Computed values

Calculations on NaFeW$_2$O$_8$ (sodium iron double tungstate) in P2/c, No. 13 with r2SCAN+U yield a conventional cell volume (Z = 2) of 282.5 Å³.
Calculations on cubic germanium monotelluride in Fm$\bar{3}$m, No. 225 with DFT-r2SCAN yield a conventional cell volume of 211.5 Å³ and a number of atoms in the cell of 8.
Calculations on ordered Hf$_2$Al$_{0.75}$Ga$_{0.25}$ in P422, No. 89 with SevenNet-l3i5 (machine-learned potential) yield a conventional cell volume (12 atoms) of 242.8 Å³ and a volume per atom of 20.23 Å³.
Calculations on monoclinic zirconium oxide in P2$_1$/c, No. 14 with DFT-PBEsol yield a conventional cell volume (Z = 4) of 139.6 Å³.
Calculations on RbKMg2As2 in P4mm with DFT-PBEsol yield a conventional cell volume of 163.6 Å³ and a number of atoms in the cell of 6.
With r2SCAN+rVV10, we obtain for La$_3$CuSiSe$_7$ in P6$_3$, No. 173 a conventional cell volume (24 atoms) of 606.2 Å³.
With DFT-PBE, we obtain for SnSiGe$_2$ in R3m, No. 160 a conventional cell volume (hexagonal axes) of 310.0 Å³ and a number of formula units Z of 3.
With DFT-HSE06, we obtain for Ag$_2$SbTe in P$\bar{6}$m2, No. 187 a conventional cell volume (4 atoms) of 97.69 Å³.
With DFT-PBEsol, we obtain for Ti5Ru4Al in P4/mmm a conventional cell volume (Z = 1) of 144.3 Å³.
With DFT-r2SCAN, we obtain for Ni2CuSn in Pmmn a conventional cell volume (8 atoms) of 103.7 Å³.
With DFT-r2SCAN, we obtain for Ni3Sb in I4/mmm a conventional cell volume of 100.5 Å³, a number of formula units Z of 2 and a volume per atom of 12.56 Å³.
With rev-vdW-DF2, we obtain for SbSeI (antimony selenide iodide) in P3m1, No. 156 a conventional cell volume of 98.05 Å³, a number of formula units Z of 1 and a volume per atom of 32.68 Å³.
With DFT-PBE, we obtain for Zn$_2$SeTe in R3m, No. 160 a conventional cell volume (hexagonal axes) of 318.4 Å³ and a number of formula units Z of 3.
With PET-MAD-S 1.6 (machine-learned potential), we obtain for Sc$_5$InN$_6$ in P4/mmm, No. 123 a conventional cell volume of 138.0 Å³ and a number of atoms in the cell of 12.
Calculations on BaGaSnH in P3m1, No. 156 with DFT-PBE yield a conventional cell volume of 98.64 Å³ and a number of formula units Z of 1.
Calculations on defect chalcopyrite mercury selenogallate with PBEsol+D3(BJ) yield a conventional cell volume of 337.4 Å³ and a number of atoms in the cell of 14.